Computed values

compound & functional & work of separation [J/m²] & shortest distance across [Å] & contact potential [eV] \\
\hline
P-3m1 Sb2Te(0001) on P-6m2 NbN(10-11) & r2SCAN+rVV10 & 2.40 & 2.79 & 1.14 \\